[HSE06 + SOC] monoclinic KB₂₁H₁₈ (No. 5), electrons in the conduction band: S (300 K, doping 1e+18 cm⁻³) = -686 uV/K, S (300 K, doping 1e+19 cm⁻³) = -487 uV/K, S (300 K, doping 1e+20 cm⁻³) = -288 uV/K, S (300 K, doping 1e+21 cm⁻³) = -77 uV/K
[r2SCAN meta-GGA] orthorhombic niobium iridium germanide NbIrGe (No. 62): orbital-resolved DOS at EF for Nb 4d (eV⁻¹ per Nb atom) = 0.34, orbital-resolved DOS at EF for Ir 5d (eV⁻¹ per Ir atom) = 0.19, orbital-resolved DOS at EF for Ge 4s (eV⁻¹ per Ge atom) = 0.004, orbital-resolved DOS at EF for Ge 4p (eV⁻¹ per Ge atom) = 0.034
[HSE06 hybrid DFT] α-NaFeO2-type SrHfN₂: formation energy = -1.43 eV per atom
[r²SCAN+rVV10 with HSE06 band edges] Ta(110) on Mg-terminated KMgF₃(001): electron Schottky barrier = 3.37 eV
[BLYP] zinc-blende indium(III) arsenide: vL = 3.77 km/s, transverse sound velocity vt = 2.18 km/s, T_Debye = 227 K [experiment: longitudinal speed of sound 4.2 km/s, transverse speed of sound 2.35 km/s, Debye temperature 247 K (zinc blende)]
[r2SCAN meta-GGA] monoclinic La₆N₅F (No. 12): unscreened free-carrier plasma energy ħω_p = 3.98 eV, minimum unscreened ħω_p over polarizations = 3.90 eV, lowest plasmon frequency = 1.65 eV, spectral width of the transmission window above the plasmon = 0.50 eV, solar absorptance αs (opaque) = 58 %, light transmittance τv of a 10 nm layer = 83 %
[a dielectric-dependent hybrid + SOC] junction between β-Al₀.₂₅Ga₁.₇₅O₃ and β-AlIn₀.₂₅Ga₀.₇₅O₃ on β-Al₀.₂₅Ga₁.₇₅O₃(010): ΔEc (β-AlIn₀.₂₅Ga₀.₇₅O₃ relative to β-Al₀.₂₅Ga₁.₇₅O₃) = 0.357 eV, computed Eg(β-Al₀.₂₅Ga₁.₇₅O₃) = 5.310 eV, computed Eg(β-AlIn₀.₂₅Ga₀.₇₅O₃) = 5.795 eV
[r2SCAN meta-GGA] trigonal barium gallium niobium oxide Ba₃Ga₂NbO₉ (No. 164): DOS at EF = 0.21 per eV per atom
[a learned potential] melt-quenched amorphous Ge₃₄Se₃₇.₆Si₁₉Te₉.₄: density ρ = 4.163 g cm⁻³, atomic number density = 34.957 atoms/nm³, mean coordination number ⟨r⟩ = 3.064
[r²SCAN+rVV10] melt-quenched amorphous In₀.₆₇Mg₀.₁₉W₀.₁₄O₁.₆₁₅ (remark: a learned potential made the glass; this method failed its lab check; its conductivities tend to be low): harmonic (Allen-Feldman) thermal conductivity at 600 K = 0.844 W m-1 K-1
[r²SCAN+rVV10] B1 calcium monoselenide, at a temperature of 300 K: cubic-to-harmonic force ratio in percent at classical thermal displacements = 17, percent of heat-carrying phonon scattering due to four-phonon processes = 13, percentage contribution of tunneling to thermal conductivity = 0.00
[r2SCAN meta-GGA] CoTiN2 (P3m1): density ρ = 5.760 g cm⁻³, average nearest-neighbour interatomic distance = 1.911 Å, length of lattice vector a = 2.986 Å, cell length c = 5.033 Å, Co-site bond length averaged over the 4 nearest neighbours = 1.890 Å
[r²SCAN+D3(BJ)] δ-GaSe (P63mc), -1% uniaxial strain along [1-100] (remark: without LO-TO splitting): ω_max(Γ) = 312 cm^-1 [experiment: unstrained GaSe (ε, P-6m2): highest zone-centre phonon 308 cm⁻¹ (298 K, A1' mode, Raman)]
[PBEsol+DMFT] BaYPdNiO5 (P4mm), at 7.5 GPa: largest lasting magnetic moment of any d shell in the paramagnetic regime = 0.822 μ_B, max. instantaneous d moment = 1.477 μ_B, m*/m_band = 3.095
[HSE06 hybrid DFT] monoclinic zinc orthoarsenate (Zn₃(AsO₄)₂) (No. 15): computed band-gap energy = 4.51 eV
[r²SCAN + SOC] rhombohedral sodium indium selenide NaInSe₂ (No. 166): ratio of electrical conductivity to relaxation time at 900 K without doping = 0.0026 ×10¹⁸ per Ω m s
[r2SCAN meta-GGA] rhombohedral intermetallic Ta₂Nb₅Ni₆ (No. 166): hyperbolic spectral bandwidth Δ(ħω) = 0.00 eV, avg. Im ε_inter for λ from 800 to 2500 nm = 69
[PBEsol+DMFT] rhombohedral hafnium manganese germanide Hf₂Mn₃Ge (No. 166): largest lasting magnetic moment of any d shell in the paramagnetic regime = 0.847 μ_B, max. instantaneous d moment = 2.169 μ_B
[r2SCAN meta-GGA] orthorhombic intermetallic La₂Ag₃ (No. 43): hyperbolic spectral bandwidth Δ(ħω) = 0.00 eV, avg. Im ε_inter for λ from 800 to 2500 nm = 47
[r²SCAN+rVV10] tetragonal Ag₃GeTe₄ (No. 121): net magnetic moment μ = 0.00 μB per atom
[r²SCAN+rVV10] orthorhombic sodium tetrachloromercurate(II) (Na₂HgCl₄) (No. 65): formation energy = -1.58 eV per atom
[r2SCAN meta-GGA] rhombohedral sodium molybdenum chloride NaMoCl₆ (No. 148), uniaxial ε_[0001] = +3%, ε⊥ = 0 (remark: without LO-TO splitting): ω_max(Γ) = 358 cm^-1
[r2SCAN meta-GGA] BaCu4As2 (Cmmm), +2.4% biaxial strain in the (100) plane, other dimensions held: frequency of the lowest Γ-point optical mode (negative values denote imaginary frequencies) = 30.27 cm^-1
[r2SCAN meta-GGA] Cu₀.₃₃₃Ag₂.₆₆₇AsS₄ (No. 31), random-alloy phase: enthalpy of mixing = 4.6 meV/atom, solid-solution interaction parameter W = 0.124 eV per shared site, density ρ = 4.83 g cm⁻³, volume in excess of the Vegard's law prediction = -0.2 %
[r2SCAN meta-GGA] monoclinic intermetallic BaPtIn (No. 12): real part of the dielectric function at 633 nm = -3.5, imaginary permittivity ε″ at 633 nm = 12
[r²SCAN+rVV10] trigonal potassium yttrium mercury chloride KYHgCl₆ (No. 163): mean Bader effective charge QB of K = 0.88 e, mean Bader effective charge QB of Y = 2.19 e, mean Bader effective charge QB of Hg = 0.98 e, mean Bader effective charge QB of Cl = -0.67 e
[r²SCAN+rVV10] cubic HeAs₂O₃ (No. 227): formation energy = -1.07 eV per atom
[r2SCAN meta-GGA] orthorhombic Zr₆C₂O (No. 58): principal EFG component Vzz at the C site = 0.17 ×10²¹ V/m², carbon electric field gradient (EFG) asymmetry parameter = 0.51, principal EFG component Vzz at the O site = -0.69 ×10²¹ V/m², oxygen electric field gradient (EFG) asymmetry parameter = 0.25, size of the O NMR quadrupolar coupling CQ = 0.425 MHz, highest pure quadrupole resonance frequency of oxygen = 0.126 MHz
[r2SCAN meta-GGA] monoclinic lanthanum titanium tantalum oxide LaTiTa₃O₁₁ (No. 5): principal EFG component Vzz at the Ti site = 4.39 ×10²¹ V/m², titanium electric field gradient (EFG) asymmetry parameter = 0.89, size of the Ti NMR quadrupolar coupling CQ = 26.2 MHz, highest pure quadrupole resonance frequency of titanium = 5.14 MHz
[r2SCAN meta-GGA] monoclinic Pb₂NbO₂(SeO₃)₂Cl (No. 4): maximum longitudinal piezoelectric coefficient e33* = 1.04 C m⁻², max. longitudinal piezo coefficient d = 10.0 pC/N, max. piezo charge constant d (shear mode) = 11.1 pC/N, hydrostatic piezoelectric strain coefficient (magnitude) = 11.1 pC/N, longitudinal piezoelectric g constant maximised over direction = 36.8 mV m/N, (k_t²)_max = 3.9 %
[DFT (PBEsol)] rhombohedral perovskite LaNiO₃, +2.4% strain applied along the [11̄00] axis: ΔE vs. the undeformed cell = 1.881 meV/atom, applied uniaxial stress (σ > 0 for tension) = 3.364 GPa
[r²SCAN+rVV10] rhombohedral manganese tantalum sulfide MnTa₄S₁₀ (No. 160): average Bader volume of Mn = 9.5 Å^3, average Bader volume of Ta = 12.6 Å^3, average Bader volume of S = 22.9 Å^3